First-principles data

CsBe₄P₂As in P4/mmm by PBEsol+D3(BJ) → cell volume (8 atoms) 132.1 Å³, volume per atom 16.52 Å³
Ga3As2Sb in Cm by CHGNet 0.3.0 (machine-learned potential) → cell volume (Z = 4) 617.6 Å³
Zr₅VNb₆ in Imm2 by DFT (r2SCAN) → unit-cell volume (24 atoms) 470.1 Å³, volume per atom 19.59 Å³
CoNi₃Si₈ in Cmmm by PET-OMat-S (machine-learned potential) → unit cell volume (24 atoms) 314.4 Å³